trigonal B3GaN4 (P3m1) was studied in MACE-MPA-0 (machine-learned potential), where its unit cell volume (Z = 1) equals 57.04 Å³.
Within rev-vdW-DF2, rhombohedral Al2B3N3As2 (R3m) is found to have a unit cell volume (hexagonal axes) of 332.4 Å³ and a number of atoms in the cell of 30.
Within PBE+D3(BJ), orthorhombic AlB3N4 (Imm2) is found to have a unit cell volume of 165.0 Å³, a number of atoms in the cell of 16 and a volume per atom of 10.31 Å³.
Within r²SCAN, orthorhombic Ni2Co3Ru (Amm2) is found to have a unit cell volume of 134.9 Å³, a number of formula units Z of 2 and a volume per atom of 11.24 Å³.
orthorhombic Ge2N2O (Cmc2_1) was studied in PBE, where its unit cell volume (Z = 4) equals 285.8 Å³.
rhombohedral BiRbO2 (R-3m) was studied in PBE, where its cell volume V (hexagonal axes, Z = 3) equals 229.6 Å³.
BaSrTi2O6 (R3m) was studied in PBEsol, where its cell volume (hexagonal axes, 30 atoms) equals 370.3 Å³.
trigonal Pb3Cl4Br2 (P-3m1) was studied in r²SCAN+rVV10, where its unit cell volume (9 atoms) equals 267.5 Å³.